DFT results

orthorhombic K2CuP (space group Cmcm); r2SCAN+rVV10; C44 28.6 GPa; C55 9.2 GPa; C66 5.2 GPa
cubic ZrRhBi (space group F-43m); DFT-r2SCAN; C11 213 GPa; C12 94.7 GPa; C44 55.5 GPa
tetragonal ScTaSi2O8 (space group I-4m2); DFT-r2SCAN; C11 441 GPa; C12 78.7 GPa; C13 158 GPa; C33 511 GPa; C44 116 GPa; C66 60.3 GPa
MnIn2AlS6 (space group C2/c); DFT-r2SCAN; C46 10.1 GPa
orthorhombic Ba3Ca4Au4 (space group Immm); DFT-r2SCAN; C11 42.4 GPa; C12 24.1 GPa; C13 27.5 GPa; C22 43.3 GPa; C23 24.5 GPa; C33 40.3 GPa
NH4BePO4 (space group Pna21); DFT-r2SCAN; C44 56.0 GPa; C55 28.8 GPa; C66 56.8 GPa
monoclinic V2MoO8 (space group C2/m); DFT-r2SCAN; C11 354 GPa; C12 119 GPa; C13 72.2 GPa; C22 412 GPa; C23 54.4 GPa; C33 293 GPa
tetragonal Ca6AgZn (space group I4/mmm); DFT-r2SCAN; C11 38.5 GPa; C12 17.5 GPa; C13 16.4 GPa; C33 38.0 GPa; C44 15.6 GPa; C66 17.8 GPa